Computed values

* ordered In0.5Al0.5Se in I4/mcm: r2SCAN+rVV10 Fermi-level DOS projected onto In 5s orbitals (per eV per In atom) 0.047, Fermi-level DOS projected onto In 5p orbitals (per eV per In atom) 0.063, Fermi-level DOS projected onto Al 3p orbitals (per eV per Al atom) 0.006, Fermi-level DOS projected onto Se 4p orbitals (per eV per Se atom) 0.044
* ordered In0.4Ga0.6As0.2Sb0.8 in Imm2: GGA-PBEsol softest optical mode frequency at q = 0 (negative if unstable) 35.43 cm-1, directionally averaged lattice thermal conductivity κL at room temperature 9.547 W/m-K, isotropic average of the lattice thermal conductivity tensor at room temperature in the absence of isotopic disorder 9.623 W/m-K
* GaAlO3 in Pna21: r²SCAN (remark: signs depend on the cell's orientation) d15 -7.2 pC/N, d24 1.9 pC/N, d31 -0.1 pC/N, d32 4.3 pC/N, d33 -4.8 pC/N
* ZrCu2Ge2 in I4/mmm: r²SCAN real permittivity ε′ at 633 nm -1.8, ε2 at 633 nm 21
* Y3In3TiTe8 in R-3m: HSE calculated electronic band gap 0.00 eV
* HfTi2NiPd3As4 in Pm: r²SCAN mean atomic volume 16.5 Å³/atom
* Ca2ZrSnO6 in R3: r²SCAN E_hull 21 meV/atom, E_coh 6.05 eV/atom, mass per unit volume 4.95 g cm⁻³, SOC-corrected formation energy -3.031 eV/atom
* ordered K0.5Li0.5NpBr4 in P-1: r2SCAN+U Li quadrupolar coupling magnitude 0.109 MHz, Li NQR frequency ν_NQR (highest line) 0.055 MHz
* Sc2S3-type Yb2Se3: r2SCAN+rVV10 lightness (L*) 41, CIE b* -17, C* value in CIELAB color space 18
* MgIn2N2 in R-3m: evGW0 from r2SCAN evGW0 direct band gap 1.09 eV
* Ag2SF in Imma: r²SCAN shear modulus of elasticity 14.8 GPa, E 42.1 GPa, negative ratio of transverse to axial strain 0.42, mass per unit volume 6.81 g cm⁻³, bulk modulus B 84.2 GPa
* AlGaN2(100) (Pmc2_1) [wurtzite (11-20)]/ZnAs(100) (Pbca) interface: r2SCAN+rVV10 work of separation (WoS) 1.23 J/m^2, shortest interatomic distance across the interface 2.00 angstrom, interface dipole barrier -0.704 eV
* In2NP in P3m1, C replacing N (C_N) (site 1 of 3), 1 in 9: GGA-PBEsol substitution energy 2.12 eV
* CuSbS3 in R-3, H interstitial (H_i), in the growth that favours it most: r2SCAN+rVV10 with HSE06 band edges (remark: further charges may be stable) formation energy (EF = Eg/2) 0.53 eV
* Ta5Nb2 in I4/mmm: PET-OMAD-S (machine-learned potential) bulk modulus 168 GPa
* Sc3NiIr2 in P-3m1: r²SCAN closest Sc–Ni contact distance 2.73 angstrom, closest Sc–Ir contact distance 2.75 angstrom
* WB2 in R-3m: r²SCAN N(EF) with SOC 0.31 per eV per atom, cohesive energy Ec including the spin-orbit interaction 6.98 eV/atom
* MgCrTeO6 in P-31c: HSE calculated minimum direct band gap 1.21 eV
* orthorhombic perovskite KCdF3, (010)-oriented surface, top layer F, then Cd, from the bulk band edges: HSE E_vac − E_CBM 2.41 eV
* CaCdGe in P-62m: r²SCAN formation energy from the elements -0.58 eV/atom
* Ba3GaO5 in I4/mcm, (110)-oriented surface, top layer Ba, then Ba2O2 and, on the other side, top layer 2 O, then Ba2Ga2O4: r²SCAN mean surface energy γ 0.76 J/m^2, directionally averaged mean tensile surface stress f -0.1 N/m
* KNaTeBr6 in P312, +0.5% uniaxial strain along [11-20]: DFT-LDA calculated electronic band gap 2.40 eV
* PdAl2 in Fm-3m: r²SCAN second-order elastic constant C11 164 GPa, second-order elastic constant C12 99.7 GPa, second-order elastic constant C44 42.2 GPa
* MnPdTe in F-43m: r²SCAN mean atomic volume 21.0 Å³/atom